Computed values

CuKMn$_3$S$_4$ in Cmme, #67 was studied in DFT (PBE), where its total spin moment equals 0.00 μB/formula unit.
Within HSEsol, I$_6$KPdRb in I$\bar{4}$, #82 is found to have a net magnetic moment of 0.00 μB per formula unit.
FeIr$_6$Ni$_5$ in Immm, #71 was studied in DFT (r2SCAN), where its net moment per formula unit equals 1.75 μB.
Within HSE06+D3, Al$_2$P$_4$SnZn in I$\bar{4}$, #82 is found to have a magnetic moment of 0.00 μB/formula unit.
Heusler Co$_2$MnSi was studied in PW91, where its magnetic moment equals 5.0 μB/formula unit.
CaTi2Bi2O in P4/mmm was studied in DFT (r2SCAN), where its net magnetisation equals 0.00 μB per formula unit.
NiSbTi in F$\bar{4}$3m, #216 was studied in rVV10, where its net magnetisation equals 0.00 μB per formula unit.
Bi$_2$CaO$_5$ in Pbca, #61 was studied in DFT (r2SCAN), where its total magnetic moment equals 0.00 μB/formula unit.